DFT results

When CaCo2AsP [No. 107] is calculated with r2SCAN, the energy above hull (E_hull) is 63 meV/atom, the cohesive energy is 4.28 eV/atom, the density of states at the Fermi energy is 0.43 per eV per atom, the bare electronic specific heat coefficient γ is 5.10 mJ/(mol K²) and the ρ is 5.79 g/cm^3.
When YMg7Ag5 [No. 44] is calculated with r2SCAN, the energy above hull (E_hull) is 36 meV/atom, the cohesive energy is 2.51 eV/atom, the density of states at the Fermi energy is 0.48 per eV per atom, the bare electronic specific heat coefficient γ is 14.7 mJ/(mol K²) and the ρ is 5.05 g/cm^3.
When IrPt2Zn5 [No. 139] is calculated with r2SCAN, the energy above hull (E_hull) is 99 meV/atom, the cohesive energy is 3.60 eV/atom, the density of states at the Fermi energy is 0.30 per eV per atom, the bare electronic specific heat coefficient γ is 5.60 mJ/(mol K²), the ρ is 13.52 g/cm^3 and the formation energy with SOC is -0.344 eV/atom.
When Ti3Co2 [No. 123] is calculated with r2SCAN, the energy above hull (E_hull) is 16 meV/atom, the cohesive energy is 5.01 eV/atom, the density of states at the Fermi energy is 0.71 per eV per atom, the bare electronic specific heat coefficient γ is 8.40 mJ/(mol K²) and the ρ is 6.17 g/cm^3.
We ran r2SCAN on Ta7Ir6 [R-3m] and found that its energy above hull (E_hull) is 60 meV/atom, its cohesive energy is 8.15 eV/atom, its density of states at the Fermi energy is 0.84 per eV per atom, its bare electronic specific heat coefficient γ is 25.6 mJ/(mol K²), its ρ is 18.84 g/cm^3 and its formation energy with SOC is -0.599 eV/atom.
We ran r2SCAN on NiRh3Ir3 [No. 176] and found that its energy above hull (E_hull) is 78 meV/atom, its cohesive energy is 6.00 eV/atom, its density of states at the Fermi energy is 1.28 per eV per atom, its bare electronic specific heat coefficient γ is 21.07 mJ/(mol K²), its ρ is 16.49 g/cm^3 and its formation energy with SOC is 0.043 eV/atom.
When YPd3Au3 [No. 148] is calculated with r2SCAN, the energy above hull (E_hull) is 59 meV/atom, the cohesive energy is 4.32 eV/atom, the density of states at the Fermi energy is 0.38 per eV per atom, the bare electronic specific heat coefficient γ is 6.30 mJ/(mol K²), the ρ is 13.51 g/cm^3 and the formation energy with SOC is -0.509 eV/atom.
When Zr6SiSb2 [No. 189] is calculated with r2SCAN, the energy above hull (E_hull) is 0.0 meV/atom, the cohesive energy is 5.69 eV/atom, the density of states at the Fermi energy is 0.31 per eV per atom, the bare electronic specific heat coefficient γ is 6.57 mJ/(mol K²), the ρ is 6.95 g/cm^3 and the formation energy with SOC is -0.815 eV/atom.